{"compound": "Gd3NiSi2", "space_group": "No. 62", "method": "r2SCAN meta-GGA", "minimum Ni–Si interatomic distance [Å]": 2.43, "minimum Gd–Ni interatomic distance [Å]": 2.84}